DFT results

DFT-LDA run on CdHgZn3S5 [R3m] finished: unit cell volume (hexagonal axes) = 635.6 Å³, number of formula units Z = 3, volume per atom = 21.19 Å³
r2SCAN meta-GGA run on ZnIn5S8 [F-43m] finished: unit cell volume (56 atoms) = 1272 Å³
rVV10 run on TiSn2Se6 [C2/m, no. 12] finished: unit cell volume = 462.8 Å³, number of formula units Z = 2, volume per atom = 25.71 Å³
r2SCAN meta-GGA run on Sr2LaNbO6 [C2/m, no. 12] finished: unit cell volume = 303.8 Å³, number of formula units Z = 2, volume per atom = 15.19 Å³
PET-OMat-S (machine-learned potential) run on Sc3Pt2In [P4/mmm, no. 123] finished: unit cell volume (6 atoms) = 117.9 Å³, volume per atom = 19.66 Å³
DFT (PBEsol) run on In6AlGaSb8 [Amm2] finished: unit cell volume (32 atoms) = 1060 Å³
DFT-LDA run on TaTiSi2 [Cmmm, no. 65] finished: unit cell volume (8 atoms) = 116.3 Å³
DFT (PBEsol) run on ZnSnPBi [I2_12_12_1, no. 24] finished: unit cell volume = 440.8 Å³, number of atoms in the cell = 16, volume per atom = 27.55 Å³
r2SCAN meta-GGA run on KSrSc4Au6Ge6 [P3, no. 143] finished: unit cell volume = 370.3 Å³, number of formula units Z = 1
MACE-MPA-0 (machine-learned potential) run on InAl3BAs5 [R3m, no. 160] finished: unit cell volume (hexagonal axes) = 682.8 Å³, number of atoms in the cell = 30, volume per atom = 22.76 Å³
DFT-LDA run on PbMgS2 [R3m, no. 160] finished: unit cell volume (hexagonal axes) = 322.9 Å³, number of formula units Z = 3
PET-OMAD-S+D3(BJ) (machine-learned potential) run on InAl3As2P2 [C2, no. 5] finished: unit cell volume = 354.1 Å³, number of formula units Z = 2
r2SCAN meta-GGA run on Zn3InGaN4 [P1, no. 1] finished: unit cell volume = 473.0 Å³, number of atoms in the cell = 36
DFT (PBEsol) run on FrBiF6 [R-3, no. 148] (remark: doubtful: two programs disagree under PBEsol) finished: unit cell volume (hexagonal axes) = 484.9 Å³, number of atoms in the cell = 24
r2SCAN meta-GGA run on antifluorite rubidium sulfide [Fm-3m, no. 225] finished: unit cell volume (12 atoms) = 469.8 Å³
r2SCAN meta-GGA run on VCo4Ga3 [I4/mmm] finished: unit cell volume = 187.8 Å³, number of formula units Z = 2, volume per atom = 11.74 Å³
r2SCAN meta-GGA run on La3AgIn2S8 [I-42d, no. 122] finished: unit cell volume (Z = 8) = 2798 Å³
r²SCAN+D3(BJ)-ATM run on 10H-zinc sulfide finished: unit cell volume (20 atoms) = 387.1 Å³
PET-MAD-S 1.6+D3(BJ) (machine-learned potential) run on Al4N3P [Pm, no. 6] finished: unit cell volume = 98.88 Å³, number of formula units Z = 1, volume per atom = 12.36 Å³
PET-OMAD-S (machine-learned potential) run on PdCuAg6 [Fmmm, no. 69] finished: unit cell volume = 502.9 Å³, number of formula units Z = 4
DFT (PBE) run on Cr2MnC [Pnma, no. 62] finished: unit cell volume (16 atoms) = 153.0 Å³
r2SCAN meta-GGA run on Sc2AsSb [R-3m] finished: unit cell volume (hexagonal axes) = 275.4 Å³, number of formula units Z = 3
r2SCAN meta-GGA run on Fe11Rh2Pt3 [Pm-3m, no. 221] finished: unit cell volume (16 atoms) = 209.6 Å³
r2SCAN meta-GGA run on MgNiSn [Pnma, no. 62] finished: unit cell volume = 221.5 Å³, number of formula units Z = 4